Simulation summary

| formula | symmetry | system | functional | electron drift mobility in the PV cell [cm²/(V s)] | hole mobility (μ$_{h}$) of the cell's absorber [cm²/(V s)] |
|---|---|---|---|---|---|
| Bi$_{3}$InSe$_{6}$ | Pm | light: 638, lifetime: 1, gap: HSE06, bands: semilocal | AMSET (on r2SCAN's bands) | 62.5 | 65.5 |
| Ba$_{4}$Sb$_{2}$Te | I$\bar{4}$2d | light: 638, lifetime: 1, gap: HSE06, bands: semilocal | AMSET (on r2SCAN's bands) | 20.5 | 35.1 |